LaMgAl4 (F-43m) was studied in r2SCAN, where its unit cell volume equals 497.7 Å³ and its number of atoms in the cell equals 24.